Computed values

Q: What does HSE06 give for Sr7CaMn4Sb4O24 [I-4, no. 82] (remark: the magnetic order is undecided)?
A: The total spin moment per formula unit is 16.0 μB.

Task: estimate the HSE06 result for CdCl2-type CoCl2 [R-3m] (remark: other calculations of this phase find no net moment).
Answer: net moment 3.0 μB/formula unit

Task: estimate the r2SCAN result for Na3US4 [P2/c, no. 13].
Answer: total magnetic moment per formula unit 0.00 μB

Q: What does PBEsol give for MnRu2Li [Fm-3m, no. 225] (remark: not the ground state)?
A: The magnetic moment per formula unit is 0.55 μB.

Task: estimate the SCAN result for UB4 [P4/mbm, no. 127] (remark: in its own antiferromagnetic order).
Answer: magnetic moment 0.00 μB/formula unit

Q: What does r2SCAN+U+rVV10 give for NiF3 [C2/m]?
A: The magnetic moment is 0.00 μB per formula unit.

Q: What does HSE06 give for MnCo3Ga2 [Cmmm, no. 65] (remark: doubtful: the cells may be in different spin or electronic states, so their differences needn't come from the stated change; other calculations of this phase find no net moment)?
A: The total spin moment is 6.64 μB/formula unit.

Q: What does r2SCAN+U give for Fe21O23 [P1, no. 1]?
A: The total spin moment per formula unit is 0.00 μB.

Task: estimate the r2SCAN result for HfTa4As4 [I4/m, no. 87].
Answer: total spin moment 0.00 μB per formula unit

Q: What does PBE+U give for Ba2CaNi3O6 [Fmmm, no. 69] (remark: another spin order may be lower)?
A: The net magnetic moment is 4.00 μB per formula unit.

Task: estimate the r2SCAN result for SrMg2N2 [P-3m1, no. 164].
Answer: total spin moment 0.00 μB per formula unit

Task: estimate the r2SCAN result for Sc9Re12Ru8N6 [P312].
Answer: total magnetic moment 0.00 μB/formula unit